Calculated properties

Y₃AsS₆ [Cmc2₁]; DFT-r2SCAN; electron effective mass me* along the a direction: 1.1 m_0; effective electron mass in the c direction: 2.4 m_0; conduction-band effective mass along b: 3.1 m_0
Sr6BiSb2As [P21/c]; r²SCAN+rVV10; electron mass 8° off the c-axis: 0.18 m_0; conduction-band effective mass along b: 0.20 m_0; electron effective mass m* along a direction tilted 8° from the reciprocal axis a*: 0.21 m_0
SrGd2Co2O7 [P21]; r²SCAN+U; electron effective mass me* along the a direction: 7.7 m_0; conduction-band effective mass along b: 8.9 m_0
AgInP₂Se₆ [P3̄1c]; r²SCAN+rVV10; me* (∥ ab): 0.19 m_0; effective electron mass in the c direction: 0.32 m_0
AgPdO(PO4) [P-1]; DFT-r2SCAN; me* at 12° from [11̄1̄]: 4.4 m_0; electron effective mass m* along a direction tilted 26° from the reciprocal axis a*: 7.9 m_0; electron effective mass me* (16° off the b-axis): 24 m_0
BaSO₄ [P2₁/c]; DFT-r2SCAN; conduction-band effective mass along b: 0.47 m_0; electron effective mass at 16° from the a axis: 0.52 m_0; me* (16° from c*): 0.53 m_0
Ba₂Zn₂ClF₇ [P2₁/m]; DFT-r2SCAN; electron mass 2° off the c-axis: 0.46 m_0; conduction-band effective mass along b: 0.55 m_0; electron effective mass m* along a direction tilted 2° from the reciprocal axis a*: 0.71 m_0
ordered AlSI₀.₅Cl₀.₅ [Cm]; r²SCAN+rVV10; conduction-band effective mass along b: 0.21 m_0; electron mass 2° off the c-axis: 1.7 m_0; electron effective mass m* along a direction tilted 2° from the reciprocal axis a*: 18 m_0
TlNpS₂F [P2₁/m]; r²SCAN+rVV10; conduction-band effective mass along b: 3.3 m_0; effective electron mass in the c direction: 24 m_0
V₂MoSiO₆ [P1]; r²SCAN+U; me* at 19° from [111̄]: 3.3 m_0; me* at 15° from [11̄0]: 4.8 m_0; electron effective mass m* along a direction tilted 12° from the reciprocal axis a*: 22 m_0
Ba₂Ti₃Ir₄O₁₈ [P2₁/c]; DFT-r2SCAN; electron effective mass m* along a direction tilted 12° from the reciprocal axis a*: 5.4 m_0; conduction-band effective mass along b: 22 m_0; electron mass 12° off the c-axis: 30 m_0
C4H4O2 [P21]; r²SCAN+rVV10; electron effective mass at 17° from the a axis: 1.3 m_0; conduction-band effective mass along b: 2.1 m_0; me* (17° from c*): 3.6 m_0
ordered Ba₀.₅Ca₀.₅Se [P4/nmm]; r²SCAN+rVV10; me* (∥ ab): 0.31 m_0; effective electron mass in the c direction: 4.5 m_0
BaCu₂S₂ [Pnma]; DFT-r2SCAN; conduction-band effective mass along b: 0.32 m_0; electron effective mass me* along the a direction: 1.6 m_0; effective electron mass in the c direction: 3.2 m_0
Cs3Tl2InCl6 [C2/m]; r²SCAN+rVV10; electron effective mass me* along the a direction: 0.48 m_0; conduction-band effective mass along b: 0.48 m_0; electron effective mass perpendicular to the ab plane: 0.63 m_0
SrTa₂O₆ [P3̄1m]; DFT-r2SCAN; me* (∥ ab): 2.1 m_0; effective electron mass in the c direction: 3.3 m_0
CuFeO(PO₄) [Pnma]; r²SCAN+U; conduction-band effective mass along b: 20 m_0
Tl2FeSnF6 [Pmmn]; r²SCAN+U; conduction-band effective mass along b: 0.62 m_0; electron effective mass me* along the a direction: 0.62 m_0; effective electron mass in the c direction: 3.9 m_0
C₁₂H₁₂CdI₂N₂ [C2/c]; r²SCAN+rVV10; me* along [101]: 0.63 m_0; conduction-band effective mass along b: 0.88 m_0; me* at 8° from [101̄]: 12 m_0
C₂H₈Br₃CuNO [P1̄]; r²SCAN+rVV10; electron mass 18° off the c-axis: 19 m_0; electron effective mass m* along a direction tilted 28° from the reciprocal axis a*: 49 m_0
CrP4O12 [P21]; r²SCAN+U; me* at 14° from [101]: 48 m_0
CsWF₆ [C2/c]; r²SCAN+U; conduction-band effective mass along b: 33 m_0; me* along [101̄]: 42 m_0
ordered Mg₀.₂₅Cd₀.₇₅Te [Amm2]; r²SCAN+rVV10; electron effective mass me* along the a direction: 0.12 m_0; effective electron mass in the c direction: 0.13 m_0; conduction-band effective mass along b: 0.13 m_0
Sm2UO6 [Immm]; DFT-r2SCAN; electron effective mass me* along the a direction: 1.4 m_0; conduction-band effective mass along b: 31 m_0